Computed values

Crystal & Space group & Functional & Result \\
\hline
Pb4(BO3)2(SO4) & P21/c & PBE+D3 & cell volume V 1013 Å³; number of atoms in the cell 68 \\
FNTh & R-3m, rhombohedral & r2SCAN & cell volume V (hexagonal axes) 282.8 Å³; number of atoms in the cell 18; volume per atom 15.71 Å³ \\
Al4W & Cm, monoclinic & r2SCAN & cell volume V 475.2 Å³; number of formula units Z 6; volume per atom 15.84 Å³ \\
BiNbO6Sr2 & P4/mmm, tetragonal & PBE & cell volume V 155.9 Å³; number of formula units Z 1 \\
BiNb2Ta3 & Cmmm, orthorhombic & r2SCAN & cell volume V (Z = 2) 227.6 Å³ \\
Hf3N4Zr & Pm-3m, cubic & r2SCAN & cell volume V 93.60 Å³; number of formula units Z 1 \\
LaMgSb2 & Pbcm, orthorhombic & optB86b-vdW & cell volume V (16 atoms) 448.8 Å³ \\
BaPtH3 & I4/mcm & PBEsol & cell volume V (20 atoms) 256.0 Å³ \\
CdI6Pb2 & P-31m, trigonal & HSE06+D3 & cell volume V (9 atoms) 379.7 Å³; volume per atom 42.19 Å³ \\
K7O24RbTa8 & Pm-3m, cubic & r2SCAN & cell volume V 511.2 Å³; number of formula units Z 1; volume per atom 12.78 Å³ \\
Mg5SSe4 & I-4 & PBEsol & cell volume V 507.5 Å³; number of formula units Z 2 \\
NiRuTaTe2 & P-1, triclinic & r²SCAN+rVV10 & cell volume V 406.4 Å³; number of formula units Z 4 \\
C8Ge2W2Zr7 & P63/mmc, hexagonal & r2SCAN & cell volume V (Z = 2) 514.5 Å³; volume per atom 13.54 Å³ \\
As4GaIn3 & Pmm2, orthorhombic & SevenNet-0 (machine-learned potential) & cell volume V (8 atoms) 225.0 Å³ \\
L12 Ga3Sc & - & r2SCAN & cell volume V 67.64 Å³; number of formula units Z 1 \\
HgSSeZn & P3m1, trigonal & MACE-MPA-0 (machine-learned potential) & cell volume V 100.4 Å³; number of formula units Z 1 \\